Pb₂Pu [No. 141]
functional: DFT-r2SCAN
density of states at the Fermi level with spin-orbit coupling: 1.13 per eV per atom

Zn₃PdRh₂ [No. 123], (100) plane strained biaxially by +1%, remaining dimensions unchanged
functional: DFT-r2SCAN
minimum optical phonon frequency ω_min at the Γ point (imaginary modes negative): 99.78 1/cm